HSE12s run on TiNb5Ge2 (Amm2, orthorhombic) finished: cell volume (16 atoms) = 266.8 Å³
r2SCAN run on MgSe (Pmmn, orthorhombic) finished: cell volume = 336.4 Å³, number of formula units Z = 6
r2SCAN run on Sn3Ge5C2 (Imm2, orthorhombic) finished: cell volume (20 atoms) = 423.5 Å³
r2SCAN run on Ta4MoWCo10 (Fmmm, orthorhombic) finished: cell volume = 801.7 Å³, number of atoms in the cell = 64
HSE06 run on In2SiF6 (Fm-3m, cubic) finished: cell volume (36 atoms) = 641.9 Å³
r²SCAN+rVV10 run on TlAlS2 (I-4m2, tetragonal) finished: cell volume (Z = 2) = 182.1 Å³, volume per atom = 22.76 Å³
r²SCAN+SOC run on L12 TaIr3 (Pm-3m) finished: cell volume = 59.22 Å³, number of atoms in the cell = 4
PET-OMat-S (machine-learned potential) run on Al4P2AsSb (P-4m2, tetragonal) finished: cell volume = 189.0 Å³, number of formula units Z = 1, volume per atom = 23.63 Å³
PBEsol run on SrMgSi (P4_2/mmc, tetragonal) finished: cell volume = 174.6 Å³, number of formula units Z = 2
LDA run on CoSn2 (I4/mcm) finished: cell volume (12 atoms) = 208.0 Å³
PET-OMAD-S (machine-learned potential) run on Sr5Ca2 (C2/m, monoclinic) finished: cell volume (14 atoms) = 677.0 Å³, volume per atom = 48.35 Å³
LDA run on Cu3Te2 (P-3m1) finished: cell volume = 93.39 Å³, number of atoms in the cell = 5
r²SCAN+SOC run on Mg5Ru4In (P4/mmm, tetragonal) finished: cell volume (10 atoms) = 163.2 Å³
rev-vdW-DF2 run on HfSe2 (R-3m, rhombohedral) finished: cell volume (hexagonal axes, 9 atoms) = 230.0 Å³
PBEsol run on SrPd2As2 (P4/nmm) finished: cell volume (10 atoms) = 194.6 Å³
MACE-MPA-0+D3(BJ) (machine-learned potential) run on NaLiNb2O6 (R3, rhombohedral) finished: cell volume (hexagonal axes) = 348.2 Å³, number of formula units Z = 3